Calculated properties

When Al₂O₃ (space group Pna2₁) (+2% biaxial strain in the (001) plane, other dimensions held) is calculated with r2SCAN+D3(BJ)-ATM, the conduction-band effective mass is 0.38 m0.

We ran DFT (r2SCAN) on NaGeP (space group P6₃mc) and found that its conduction-band effective mass is 0.29 m0.

We ran vdW-DF-cx on GaAlN₂ (space group R3m) and found that its conduction-band effective mass is 0.23 m0.

When fluorite-type PbF₂ is calculated with RPBE, the conduction-band effective mass is 0.65 m0.

We ran DFT (PBEsol) on CaMg₂Bi₂ (space group P3̄m1) (at 2 GPa) and found that its conduction-band effective mass is 0.28 m0.

When GaAl3N4 (space group I-42m) (-4.5% biaxial strain in the (100) plane, other dimensions held) is calculated with AM05 (remark: doubtful), the conduction-band effective mass is 0.37 m0.

We ran DFT (r2SCAN) on HfPI (space group Pmmn) and found that its conduction-band effective mass is 0.68 m0.

We ran DFT (PBEsol) on ScGaZnO₄ (space group Imma) and found that its conduction-band effective mass is 0.28 m0.

When rutile HfO₂ is calculated with r2SCAN+rVV10, the conduction-band effective mass is 0.75 m0.

We ran DFT (r2SCAN) on Ruddlesden-Popper Ba₂SnO₄ (space group I4/mmm) (at 4.5 GPa) and found that its conduction-band effective mass is 0.40 m0.

When Si5GeN8 (space group Cc) is calculated with DFT (PBEsol), the conduction-band effective mass is 0.51 m0.

We ran DFT (LDA) on NaMgAs (space group P4/nmm) (+2% biaxial strain in the (001) plane) and found that its conduction-band effective mass is 0.11 m0.